Simulation summary

Crystal, Symmetry, Functional, Remark, Result
BaAg3Ga, I4mm, PET-OMAD-S (machine-learned potential), -, cell volume V (Z = 2) 231.2 Å³
ZnCrF6 (zinc chromium fluoride), "R-3, no. 148", SevenNet-0 (machine-learned potential), -, "unit cell volume (hexagonal axes, 24 atoms) 325.1 Å³"
Ti6O, P-31m, r2SCAN-L, -, volume of the conventional unit cell 106.7 Å³; number of atoms in the cell 7
SrNiAs (strontium nickel arsenide), "P-6m2, no. 187", r²SCAN, -, cell volume 64.62 Å³; number of atoms in the cell 3
Ba3C (barium carbide), "Cmme, no. 67", MACE-MPA-0 (machine-learned potential), doubtful: it relaxed to a cell whose proportions differ from the given one's by over 8%, volume of the conventional unit cell 670.6 Å³; number of atoms in the cell 16
FeNi2GaN (iron nickel gallium nitride), "P4/mmm, no. 123", PBE, -, cell volume V 54.40 Å³; number of atoms in the cell 5
pyrochlore lutetium stannate, -, PBE, -, cell volume 1150 Å³; number of formula units Z 8
SrCa2Te3, C2/c, r²SCAN, -, unit-cell volume (24 atoms) 824.0 Å³
PbRu2O6 (lead ruthenium oxide), "P-31m, no. 162", HSEsol, -, unit cell volume 116.0 Å³; number of atoms in the cell 9
CsNaSnO3 (cesium sodium tin oxide), "Cmcm, no. 63", r²SCAN, -, conventional cell volume (24 atoms) 413.3 Å³
Zr-Cu-In-Ga compound Zr10Cu4InGa, "Cmmm, no. 65", r²SCAN, -, unit cell volume (32 atoms) 617.3 Å³; volume per atom 19.29 Å³
FrPu2F8 (francium plutonium fluoride), "C2/m, no. 12", r2SCAN+U, -, cell volume V 369.6 Å³; number of formula units Z 2